We ran r²SCAN on CaMg₄Zn in No. 51 and found that its density of electronic states at εF is 0.43 per eV per atom.

When Zr2Cu4As5 in I4/mmm is calculated with r²SCAN, the density of electronic states at εF is 0.22 per eV per atom.

When V₂NiPt₃ in No. 25 is calculated with r²SCAN, the density of electronic states at εF is 0.63 per eV per atom.

When SrLaPt2Zn2 in P-3m1 is calculated with r²SCAN, the density of electronic states at εF is 0.72 per eV per atom.